Task: estimate the r²SCAN+SOC result for Nb2W3Mo4 [P-3m1, #164].
Answer: density of states within about 0.2 eV of the Fermi level 0.428 states/eV per atom

Q: What does r²SCAN+D3(BJ)-ATM give for In4BN2Sb3 [R3m, #160] (remark: doubtful)?
A: The density of states within about 0.2 eV of the Fermi level is 0.311 states/eV per atom.

Task: estimate the r2SCAN result for Ru3Ni [P-6m2, #187].
Answer: density of states within about 0.2 eV of the Fermi level 0.918 states/eV per atom and mean Fermi velocity 4.230 10⁵ m/s

Task: estimate the r²SCAN+SOC result for the (001) surface of ZrPtSi2 [Cmcm] (7.8 Å film).
Answer: density of states within about 0.2 eV of the Fermi level 0.490 states/eV per atom

Q: What does PBEsol+SOC give for Ca2Ni3P [R-3m, #166]?
A: The density of states within about 0.2 eV of the Fermi level is 0.543 states/eV per atom.

Task: estimate the LAK result for TiAs [P6_3/mmc, #194] (uniaxial strain ∥ [11-20]: +3%).
Answer: density of states within about 0.2 eV of the Fermi level 0.489 states/eV per atom, energy relative to the unstrained cell 8.065 meV/atom and uniaxial stress, positive in tension 4.612 GPa

Q: What does mBEEF give for Pt3Al [Pm-3m] (-2.25% uniaxial strain along [111], other dimensions held)?
A: The density of states within about 0.2 eV of the Fermi level is 0.545 states/eV per atom, the mean Fermi velocity is 4.150 10⁵ m/s, the energy relative to the unstrained cell is 11.02 meV/atom and the uniaxial stress, positive in tension is -11.56 GPa.

Task: estimate the HSE06 result for NiGaO3 [P6_3/mmc, #194] (remark: doubtful: the run may have ended in a false, metastable or unconverged electronic or spin state).
Answer: density of states within about 0.2 eV of the Fermi level 0.146 states/eV per atom and spin polarisation near the Fermi level 100 %

Task: estimate the r2SCAN result for FePt2Pd [P4/mmm, #123] (remark: not the ground state).
Answer: density of states within about 0.2 eV of the Fermi level 0.672 states/eV per atom, mean Fermi velocity 5.565 10⁵ m/s, spin polarisation near the Fermi level -33.90 % and largest spin moment on one atom 3.367 μB

Task: estimate the r²SCAN+SOC result for the (001) surface plane of ScNbGe [I4/mmm, #139] (film 7.4 angstroms in thickness).
Answer: density of states within about 0.2 eV of the Fermi level 0.527 states/eV per atom

Q: What does r2SCAN give for Rh5Al3 [Cmmm, #65]?
A: The density of states within about 0.2 eV of the Fermi level is 0.535 states/eV per atom.

Q: What does PBEsol give for Nb5Fe [P4/mmm, #123] (+1.6% biaxial strain in (001), no Poisson relaxation)?
A: The density of states within about 0.2 eV of the Fermi level is 1.001 states/eV per atom, the spin polarisation near the Fermi level is 5.96 %, the largest spin moment on one atom is 1.178 μB, the energy relative to the unstrained cell is 10.48 meV/atom and the mean in-plane stress, positive in tension is 6.273 GPa.

Task: estimate the r2SCAN result for CrCu5 [P4/mmm] (remark: not the ground state; doubtful).
Answer: density of states within about 0.2 eV of the Fermi level 0.501 states/eV per atom

Q: What does HSE12s give for Al2B3As3Sb2 [Imm2, #44] (under an applied pressure of 16 GPa)?
A: The density of states within about 0.2 eV of the Fermi level is 0.155 states/eV per atom.

Q: What does HSE06 give for InAu2Sb [P4/mmm, #123]?
A: The density of states within about 0.2 eV of the Fermi level is 0.318 states/eV per atom and the mean Fermi velocity is 12.37 10⁵ m/s.

Q: What does LDA give for PdAlSn [F-43m, #216]?
A: The density of states within about 0.2 eV of the Fermi level is 0.328 states/eV per atom and the mean Fermi velocity is 10.15 10⁵ m/s.

Task: estimate the PBEsol result for Na3HgF6 [R3, #146] (under an applied pressure of 8 GPa) (remark: doubtful: the average over energy may be far from the value at the Fermi level itself, and can even change the other way).
Answer: density of states within about 0.2 eV of the Fermi level 0.974 states/eV per atom

Task: estimate the r²SCAN+SOC result for Mg3Hf2 [R-3m].
Answer: density of states within about 0.2 eV of the Fermi level 0.501 states/eV per atom

Task: estimate the HSE06 result for Hf6TeSe3 [Amm2, #38] (at the lattice parameters of Ti6TeSe3).
Answer: density of states within about 0.2 eV of the Fermi level 0.243 states/eV per atom

Task: estimate the WC result for La2NiCu [Amm2, #38].
Answer: density of states within about 0.2 eV of the Fermi level 0.980 states/eV per atom and mean Fermi velocity 2.875 10⁵ m/s

Q: What does r²SCAN+SOC give for CaLaSe2 [P4/mmm] (+1.5% biaxial strain in the (001) plane)?
A: The density of states within about 0.2 eV of the Fermi level is 0.365 states/eV per atom, the mean Fermi velocity is 6.735 10⁵ m/s, the energy relative to the unstrained cell is 6.027 meV/atom and the mean in-plane stress, positive in tension is 2.241 GPa.

Task: estimate the r²SCAN+SOC result for Zn3Si [P6_3/mmc, #194].
Answer: density of states within about 0.2 eV of the Fermi level 0.351 states/eV per atom

Task: estimate the r2SCAN result for L12 ZrIr3.
Answer: density of states within about 0.2 eV of the Fermi level 0.660 states/eV per atom and mean Fermi velocity 5.289 10⁵ m/s

Task: estimate the PBEsol result for MgLaNi2Ga2 [P-3m1, #164].
Answer: density of states within about 0.2 eV of the Fermi level 0.628 states/eV per atom